{"compound": "MgHg2CdTe4", "space_group": "I-42m", "method": "r2SCAN+rVV10", "cell volume V [Å³]": 549.4, "number of formula units Z": 2}
{"compound": "LiKMoO4", "space_group": "I-4", "method": "PBEsol", "cell volume V (Z = 2) [Å³]": 263.9, "volume per atom [Å³]": 18.85}
{"compound": "ordered KNa0.5Li0.5O", "space_group": "Ibam, No. 72", "method": "r²SCAN", "conventional cell volume [Å³]": 349.9, "number of atoms in the cell": 24}
{"compound": "Er3InO", "space_group": "Pm-3m, No. 221", "method": "PBEsol", "unit cell volume (5 atoms) [Å³]": 105.8}
{"compound": "AgInSeTe", "space_group": "Cc, No. 9", "method": "PBEsol", "volume of the conventional unit cell [Å³]": 480.6, "number of formula units Z": 4, "volume per atom [Å³]": 30.04}
{"compound": "BaSrRu2O6", "space_group": "Amm2, No. 38", "method": "PBE", "unit cell volume [Å³]": 258.5, "number of formula units Z": 2}
{"compound": "InBiCl6", "space_group": "P312, No. 149", "method": "rVV10", "cell volume V (8 atoms) [Å³]": 233.5}
{"compound": "Ga2AlBN4", "space_group": "Cm", "method": "r2SCAN+rVV10", "unit cell volume [Å³]": 154.6, "number of atoms in the cell": 16}
{"compound": "ordered CuAlSe0.5Te1.5", "space_group": "Cm, No. 8", "method": "PBEsol", "cell volume (32 atoms) [Å³]": 816.3}
{"compound": "Hf2TiSiO8", "space_group": "P2/m, No. 10", "method": "r²SCAN", "unit cell volume [Å³]": 129.1, "number of formula units Z": 1}
{"compound": "Ag2SiTe3", "space_group": "Cmc21, No. 36", "method": "PBEsol", "volume of the unit cell (24 atoms) [Å³]": 705.6}
{"compound": "fluorite-type cobalt disilicide", "method": "SevenNet-0 (machine-learned potential)", "volume of the unit cell (12 atoms) [Å³]": 154.2}
{"compound": "titanium trialuminide (TiAl3)", "space_group": "Fmmm, No. 69", "method": "HSE06", "unit cell volume (Z = 4) [Å³]": 250.6, "volume per atom [Å³]": 15.66}
{"compound": "AgZn2GaO4", "space_group": "I-42m, No. 121", "method": "r²SCAN", "conventional cell volume (16 atoms) [Å³]": 201.9}
{"compound": "MoSTe", "space_group": "R3m, No. 160", "method": "rev-vdW-DF2", "unit cell volume (hexagonal axes) [Å³]": 189.2, "number of formula units Z": 3}
{"compound": "Pb2CdSe3", "space_group": "Immm, No. 71", "method": "PBE", "unit cell volume (Z = 2) [Å³]": 335.3, "volume per atom [Å³]": 27.94}
{"compound": "BiRhBr6", "space_group": "C2, No. 5", "method": "HSE06+D3", "unit cell volume (16 atoms) [Å³]": 517.8}
{"compound": "BaTl2S4", "space_group": "Cccm, No. 66", "method": "r²SCAN", "unit cell volume [Å³]": 821.4, "number of formula units Z": 4, "volume per atom [Å³]": 29.33}
{"compound": "FeRh4ZnPb2", "space_group": "P4/mmm", "method": "PBEsol", "volume of the unit cell [Å³]": 123.6, "number of atoms in the cell": 8}
{"compound": "La2ZnO4", "space_group": "Pnma, No. 62", "method": "HSE06", "unit cell volume (28 atoms) [Å³]": 482.4, "volume per atom [Å³]": 17.23}
{"compound": "Cu3Ga", "space_group": "P63/mmc, No. 194", "method": "r²SCAN", "unit cell volume (8 atoms) [Å³]": 97.12, "volume per atom [Å³]": 12.14}
{"compound": "K2SrPbSn2O7", "space_group": "P3, No. 143", "method": "r²SCAN", "unit cell volume (Z = 1) [Å³]": 267.3}
{"compound": "Ti2SiGe", "space_group": "Pmmm", "method": "LDA", "unit cell volume (4 atoms) [Å³]": 58.06, "volume per atom [Å³]": 14.52}
{"compound": "BaIn2Po4", "space_group": "I422, No. 97", "method": "r²SCAN", "unit-cell volume [Å³]": 573.6, "number of atoms in the cell": 14}